First-principles data

monoclinic BaSrLa2I10 (barium strontium lanthanum iodide) in No. 5 by AM05 (remark: doubtful: the cell and its end members may not have kept one structure) → energy of mixing from BaLaI5 and SrLaI5 in the C2/c structure 0.810 meV/atom